DFT results

Formula, Symmetry, Method, Result
bcc In, -, rSCAN, volume of the conventional unit cell 53.02 Å³; number of atoms in the cell 2; volume per atom 26.51 Å³
N2 Ta1 W1, "P-3m1, No. 164", r2SCAN, volume of the conventional unit cell (Z = 1) 41.57 Å³
skutterudite RhAs3, -, LAK, volume of the conventional unit cell 642.9 Å³; number of formula units Z 8
In3AlP3Sb, R3m, PBEsol, volume of the conventional unit cell (hexagonal axes) 628.8 Å³; number of atoms in the cell 24
Ir2 Mg1 Mn1, "Fm-3m, No. 225", r2SCAN, volume of the conventional unit cell 226.1 Å³; number of formula units Z 4; volume per atom 14.13 Å³
Sc2MoAl3, R-3m, PET-OMat-S (machine-learned potential), "volume of the conventional unit cell (hexagonal axes, 18 atoms) 328.1 Å³"
Ba1 In2 Se6 Zr1, "C2/c, No. 15", r2SCAN, volume of the conventional unit cell (Z = 4) 1222 Å³; volume per atom 30.55 Å³
Si5C4Ge, P3m1, rVV10, volume of the conventional unit cell 132.7 Å³; number of formula units Z 1
Ge8 La5, "Fdd2, No. 43", HSE06, volume of the conventional unit cell 2645 Å³; number of atoms in the cell 104
K2 O4 U1, "Cmmm, No. 65", PBEsol, volume of the conventional unit cell (14 atoms) 293.6 Å³
Al2 As3 Ga1 Si2, "R3m, No. 160", r²SCAN+rVV10, "volume of the conventional unit cell (hexagonal axes, Z = 3) 528.0 Å³"
Ir4 Si3 Sn1, "Pm, No. 6", r2SCAN, volume of the conventional unit cell 124.4 Å³; number of atoms in the cell 8
Ga1 Y3 Zn2, "P-3m1, No. 164", r²SCAN+SOC, volume of the conventional unit cell 136.1 Å³; number of formula units Z 1
Ag5BiS5, C2/m, r2SCAN, volume of the conventional unit cell (Z = 2) 457.8 Å³
Zn2GeO4, Cmmm, PBEsol, volume of the conventional unit cell (14 atoms) 145.7 Å³
I8 In2 Ra1, "C2/m, No. 12", r²SCAN+rVV10, volume of the conventional unit cell 1039 Å³; number of formula units Z 2